Calculated properties

crystal & space group & method & result \\
\hline
vacancy-ordered double perovskite cesium hexaiodohafnate & - & r²SCAN+rVV10 and r²SCAN & frequency of the strongest Raman-active phonon 82 1/cm; area percentage of the strongest Raman peak 64; Raman scattering efficiency S of the strongest mode 1100 ×10⁻⁹ per cm per sr; Raman scattering efficiency dS/dΩ summed over all modes 1800 ×10⁻⁹ per cm per sr; average electronic dielectric constant 4.04 \\
Co$_{2}$TiGe & Fm-3m, no. 225 & r2SCAN & frequency of the strongest Raman-active phonon 227 1/cm \\
tetragonal barium dioxide & - & r2SCAN & frequency of the strongest Raman-active phonon 908 1/cm; area percentage of the strongest Raman peak 97; Raman scattering efficiency S of the strongest mode 150 ×10⁻⁹ per cm per sr; Raman scattering efficiency dS/dΩ summed over all modes 150 ×10⁻⁹ per cm per sr; average electronic dielectric constant 3.36 \\
BaAu$_{2}$F$_{12}$ & P-4m2, no. 115 & r²SCAN+rVV10 and r²SCAN & frequency of the strongest Raman-active phonon 595 1/cm; area percentage of the strongest Raman peak 33; Raman scattering efficiency S of the strongest mode 500 ×10⁻⁹ per cm per sr; Raman scattering efficiency dS/dΩ summed over all modes 1500 ×10⁻⁹ per cm per sr; average electronic dielectric constant 2.47 \\
InPS$_{4}$ & I-4, no. 82 & r2SCAN & frequency of the strongest Raman-active phonon 265 1/cm; area percentage of the strongest Raman peak 50; Raman scattering efficiency S of the strongest mode 2000 ×10⁻⁹ per cm per sr; Raman scattering efficiency dS/dΩ summed over all modes 3900 ×10⁻⁹ per cm per sr; average electronic dielectric constant 5.11 \\
BaAgB$_{3}$S$_{6}$ & Cc, no. 9 & r2SCAN & frequency of the strongest Raman-active phonon 135 1/cm; area percentage of the strongest Raman peak 10; Raman scattering efficiency S of the strongest mode 190 ×10⁻⁹ per cm per sr; Raman scattering efficiency dS/dΩ summed over all modes 1900 ×10⁻⁹ per cm per sr; average electronic dielectric constant 4.55 \\
KZnSb & P-6m2, no. 187 & r²SCAN+rVV10 and r²SCAN & frequency of the strongest Raman-active phonon 215 1/cm; area percentage of the strongest Raman peak 88; Raman scattering efficiency S of the strongest mode 4200 ×10⁻⁹ per cm per sr; Raman scattering efficiency dS/dΩ summed over all modes 4800 ×10⁻⁹ per cm per sr; average electronic dielectric constant 9.21 \\
BeCN2 & Cm & r²SCAN+rVV10 and r²SCAN & frequency of the strongest Raman-active phonon 948 1/cm; area percentage of the strongest Raman peak 25; Raman scattering efficiency S of the strongest mode 97 ×10⁻⁹ per cm per sr; Raman scattering efficiency dS/dΩ summed over all modes 390 ×10⁻⁹ per cm per sr; average electronic dielectric constant 4.09 \\
KLaSiSe$_{4}$ & P2$_{1}$, no. 4 & r²SCAN+rVV10 and r²SCAN & frequency of the strongest Raman-active phonon 231 1/cm; area percentage of the strongest Raman peak 36; Raman scattering efficiency S of the strongest mode 790 ×10⁻⁹ per cm per sr; Raman scattering efficiency dS/dΩ summed over all modes 2200 ×10⁻⁹ per cm per sr; average electronic dielectric constant 5.05 \\
barium zinc orthosilicate & P6$_{3}$, no. 173 & r2SCAN & frequency of the strongest Raman-active phonon 410 1/cm; area percentage of the strongest Raman peak 15; Raman scattering efficiency S of the strongest mode 20 ×10⁻⁹ per cm per sr; Raman scattering efficiency dS/dΩ summed over all modes 140 ×10⁻⁹ per cm per sr; average electronic dielectric constant 3.01 \\
C$_{2}$H$_{3}$InO$_{5}$ & I-42d, no. 122 & r²SCAN+rVV10 and r²SCAN & frequency of the strongest Raman-active phonon 3040 1/cm; area percentage of the strongest Raman peak 13; Raman scattering efficiency S of the strongest mode 59 ×10⁻⁹ per cm per sr; Raman scattering efficiency dS/dΩ summed over all modes 450 ×10⁻⁹ per cm per sr; average electronic dielectric constant 2.64 \\
wurtz-stannite Ag$_{2}$CdGeS$_{4}$ & - & r2SCAN & frequency of the strongest Raman-active phonon 355 1/cm; area percentage of the strongest Raman peak 41; Raman scattering efficiency S of the strongest mode 3300 ×10⁻⁹ per cm per sr; Raman scattering efficiency dS/dΩ summed over all modes 7800 ×10⁻⁹ per cm per sr; average electronic dielectric constant 6.28 \\